{"compound": "Sr2Pd2Pb", "space_group": "C2/c, monoclinic", "method": "DFT (r2SCAN)", "ε″ (interband, 0.5 eV)": 66, "ε″ (interband, 0.75 eV)": 28, "ε″ (interband, 1 eV)": 23, "ε″ (interband, 1.25 eV)": 24, "ε″ (interband, 1.5 eV)": 18, "ε″ (interband, 2 eV)": 13}
{"compound": "CeRh3B2", "space_group": "P6/mmm, hexagonal", "method": "DFT (r2SCAN)", "ε″ (interband, 3 eV)": 17, "ε″ (interband, 5 eV)": 8.7}
{"compound": "VAgAl2", "space_group": "P4/mmm, tetragonal", "method": "DFT (r2SCAN)", "ε″ (interband, 0.5 eV)": 60, "ε″ (interband, 0.75 eV)": 44, "ε″ (interband, 1 eV)": 36, "ε″ (interband, 1.25 eV)": 27, "ε″ (interband, 1.5 eV)": 24, "ε″ (interband, 2 eV)": 21}
{"compound": "Ce2Sc2Si2C", "space_group": "I4/mmm, tetragonal", "method": "DFT (r2SCAN)", "ε″ (interband, 0.5 eV)": 23, "ε″ (interband, 0.75 eV)": 18, "ε″ (interband, 1 eV)": 16, "ε″ (interband, 1.25 eV)": 19, "ε″ (interband, 1.5 eV)": 19, "ε″ (interband, 2 eV)": 14}
{"compound": "AgNi4Se8", "space_group": "F-43m, cubic", "method": "DFT (r2SCAN)", "ε″ (interband, 3 eV)": 9.1, "ε″ (interband, 5 eV)": 3.3}
{"compound": "CaY2SnC", "space_group": "P4/mmm", "method": "DFT (r2SCAN)", "ε″ (interband, 0.5 eV)": 12, "ε″ (interband, 0.75 eV)": 11, "ε″ (interband, 1 eV)": 13, "ε″ (interband, 1.25 eV)": 14, "ε″ (interband, 1.5 eV)": 14, "ε″ (interband, 2 eV)": 13}
{"compound": "Sc3OsC4", "space_group": "Immm", "method": "DFT (r2SCAN)", "ε″ (interband, 0.5 eV)": 4.9, "ε″ (interband, 0.75 eV)": 6.1, "ε″ (interband, 1 eV)": 9.3, "ε″ (interband, 1.25 eV)": 12, "ε″ (interband, 1.5 eV)": 12, "ε″ (interband, 2 eV)": 18}
{"compound": "NbMo2", "space_group": "Fmmm, orthorhombic", "method": "DFT (r2SCAN)", "ε″ (interband, 0.5 eV)": 44, "ε″ (interband, 0.75 eV)": 38, "ε″ (interband, 1 eV)": 35, "ε″ (interband, 1.25 eV)": 37, "ε″ (interband, 1.5 eV)": 32, "ε″ (interband, 2 eV)": 27}
{"compound": "BiPt2Se3", "space_group": "P-3m1, trigonal", "method": "r2SCAN+rVV10", "ε″ (interband, 0.5 eV)": 95, "ε″ (interband, 0.75 eV)": 48, "ε″ (interband, 1 eV)": 30, "ε″ (interband, 1.25 eV)": 18, "ε″ (interband, 1.5 eV)": 16, "ε″ (interband, 2 eV)": 17}
{"compound": "LaBeH5", "space_group": "Imm2", "method": "DFT (r2SCAN)", "ε″ (interband, 0.5 eV)": 0.21, "ε″ (interband, 0.75 eV)": 0.29, "ε″ (interband, 1 eV)": 0.35, "ε″ (interband, 1.25 eV)": 0.44, "ε″ (interband, 1.5 eV)": 1.5, "ε″ (interband, 2 eV)": 1.9}
{"compound": "Ni6IrZn", "space_group": "P4/mmm, tetragonal", "method": "DFT (r2SCAN)", "ε″ (interband, 3 eV)": 13, "ε″ (interband, 5 eV)": 5.5}
{"compound": "La2Pd6As", "space_group": "C2/m", "method": "DFT (r2SCAN)", "ε″ (interband, 0.5 eV)": 60, "ε″ (interband, 0.75 eV)": 32, "ε″ (interband, 1 eV)": 25, "ε″ (interband, 1.25 eV)": 23, "ε″ (interband, 1.5 eV)": 21, "ε″ (interband, 2 eV)": 16}